crystal	symmetry	system	method	result
Na2BaSi2O6	P21	at 300 K	r2SCAN	median speed (heat carriers along the best direction) 2.0 km/s; median lifetime (heat carriers along the best direction) 1.5 ps
CrPSe4	C2/m	at 300 K	r2SCAN+rVV10	median speed (heat carriers along the worst direction) 1.2 km/s; median lifetime (heat carriers along the worst direction) 52 ps